DFT results

O6Sr2TaTm (No. 14) was studied in r2SCAN, where its unit-cell volume (20 atoms) equals 276.2 Å³ and its volume per atom equals 13.81 Å³.
wurtzite HgTe (No. 186) was studied in LDA, where its unit-cell volume (4 atoms) equals 130.1 Å³ and its volume per atom equals 32.53 Å³.
MoRe6Co (P-6m2) was studied in MACE-MPA-0 (machine-learned potential), where its unit-cell volume equals 116.6 Å³ and its number of formula units Z equals 1.
Se5TaV (No. 107) was studied in PBE, where its unit-cell volume (14 atoms) equals 530.1 Å³ and its volume per atom equals 37.86 Å³.
Within PBE, KO6ScTi2 (No. 123) is found to have a unit-cell volume (10 atoms) of 115.6 Å³ and a volume per atom of 11.56 Å³.
Within HSE12s+SOC, PdPtScSn (No. 216) is found to have a unit-cell volume of 279.3 Å³, a number of atoms in the cell of 16 and a volume per atom of 17.46 Å³.
Within PET-OMAD-S+D3(BJ) (machine-learned potential), AuInTe2 (No. 122) is found to have a unit-cell volume (16 atoms) of 506.8 Å³ and a volume per atom of 31.68 Å³.
Cd3HgZn2S6 (P3m1) was studied in Stillinger-Weber (force field), where its unit-cell volume (12 atoms) equals 276.6 Å³ and its volume per atom equals 23.05 Å³.